Calculated properties

crystal & space group & method & remark & result \\
\hline
cubic double perovskite Sr$_2$MnTeO$_6$ & - & HSE & not the ground state & unit cell volume 520.7 Å³; number of atoms in the cell 40 \\
KGaSnSe$_4$ & I222, #23 & optB88-vdW & - & unit cell volume (Z = 2) 434.8 Å³ \\
SnSi$_7$ & Cm, #8 & GGA-PBEsol & - & cell volume V 345.8 Å³; number of atoms in the cell 16; volume per atom 21.61 Å³ \\
In$_4$S$_2$Te$_3$Se & P1, #1 & GGA-PBEsol & - & unit-cell volume 310.7 Å³; number of formula units Z 1 \\
Mg$_2$CdZn$_3$Te$_6$ & P3m1, #156 & BLYP & - & volume of the conventional unit cell 413.9 Å³; number of atoms in the cell 12; volume per atom 34.49 Å³ \\
SnSi$_4$C$_5$ & P3m1, #156 & GFN1-xTB (tight binding) & - & unit cell volume 116.5 Å³; number of formula units Z 1 \\
TaVW$_2$ & P4/mmm, #123 & GGA-PBE & - & cell volume (4 atoms) 63.82 Å³; volume per atom 15.95 Å³ \\
C$_5$FeO$_5$ & C2/c, #15 & rVV10 & - & unit cell volume (Z = 4) 666.8 Å³ \\
Ga$_2$GeS & I-42d, #122 & HISS & - & unit cell volume (Z = 4) 348.7 Å³ \\
TmAg4Zn & Cmc21 & r²SCAN & - & unit cell volume (24 atoms) 438.7 Å³ \\
TiRuIr2 & P4/mmm & r²SCAN & - & volume of the unit cell 57.02 Å³; number of formula units Z 1 \\
Na$_2$CoO$_3$ & Cmcm, #63 & HSE & - & cell volume V 381.4 Å³; number of atoms in the cell 24 \\
TbRu3B2 & P6/mmm & GGA-PBE & - & conventional cell volume (6 atoms) 79.56 Å³ \\
La$_6$ScGe$_2$S$_{14}$ & P3, #143 & r²SCAN & - & unit cell volume 551.8 Å³; number of formula units Z 1; volume per atom 23.99 Å³ \\
Rh$_3$In & P6$_3$/mmc, #194 & AM05 & - & conventional cell volume (8 atoms) 118.3 Å³ \\
hcp Au & P6$_3$/mmc, #194 & LAK & - & cell volume 38.61 Å³; number of atoms in the cell 2 \\
Zr4InSiC2 & P-6m2 & r2SCAN+D3(BJ) & - & unit cell volume (Z = 1) 136.6 Å³ \\
CrAl$_3$ & Pm-3m, #221 & MACE-MPA-0 (machine-learned potential) & - & unit-cell volume 58.95 Å³; number of atoms in the cell 4 \\
InAlNbSe5 & C2 & r2SCAN+rVV10 & - & cell volume V 1627 Å³; number of formula units Z 8 \\
TiGe & P63/mmc & GGA-PBEsol & - & unit cell volume (4 atoms) 69.49 Å³; volume per atom 17.37 Å³ \\
C$_5$N$_4$ & R3c, #161 & r2SCAN+D3(BJ) & - & volume of the unit cell (hexagonal axes, 54 atoms) 745.6 Å³ \\
lucabindiite (KAs$_4$O$_6$Cl) & - & optB86b-vdW & - & volume of the unit cell (Z = 1) 212.2 Å³ \\
KBa$_4$Sr$_3$Ir$_4$Ta$_4$O$_{24}$ & P-43m, #215 & r²SCAN & - & unit-cell volume (40 atoms) 518.8 Å³ \\
NaMg$_2$InSe$_4$ & I-42m, #121 & GGA-PBEsol & - & unit cell volume (Z = 2) 449.0 Å³ \\